Calculated properties

With r2SCAN, we obtain for Ti4P3S (P-3m1, No. 164) (spin-orbit: if heavy) an ωln of 25.9 meV and a r2SCAN λ⟨ω²⟩ with spin-orbit correction where applied of 268 meV².